Simulation summary

We ran an estimate of Eu²⁺'s light (r2SCAN+U ΔSCF and a learned potential's force constants) on SrHCl (strontium hydride chloride) (space group P4/nmm, #129) and found that its estimated ΔE_Stokes(Eu²⁺) is 0.60 eV and its est. emission FWHM (Eu²⁺, 300 K) is 350 meV. When hexagonal barium bromide is calculated with an estimate of Eu²⁺'s light (r2SCAN+U ΔSCF and a learned potential's force constants), the estimated ΔE_Stokes(Eu²⁺) is 0.25 eV and the est. emission FWHM (Eu²⁺, 300 K) is 192 meV. When BaBrCl (barium bromide chloride) (space group P4/nmm, #129) is calculated with an estimate of Eu²⁺'s light (r2SCAN+U ΔSCF and a learned potential's force constants), the estimated ΔE_Stokes(Eu²⁺) is 0.10 eV and the est. emission FWHM (Eu²⁺, 300 K) is 120 meV. We ran an estimate of Eu²⁺'s light (r2SCAN+U ΔSCF and a learned potential's force constants) on BeSr₂Br₆ (space group C2, #5) and found that its estimated ΔE_Stokes(Eu²⁺) is 0.12 eV and its est. emission FWHM (Eu²⁺, 300 K) is 134 meV. We ran an estimate of Eu²⁺'s light (r2SCAN+U ΔSCF and a learned potential's force constants) on RbSrBr3 (space group Pnma) and found that its estimated ΔE_Stokes(Eu²⁺) is 0.15 eV and its est. emission FWHM (Eu²⁺, 300 K) is 149 meV. When CaCN₂ (calcium cyanamide) (space group R3̄m, #166) is calculated with an estimate of Eu²⁺'s light (r2SCAN+U ΔSCF and a learned potential's force constants), the estimated ΔE_Stokes(Eu²⁺) is 0.27 eV and the est. emission FWHM (Eu²⁺, 300 K) is 229 meV.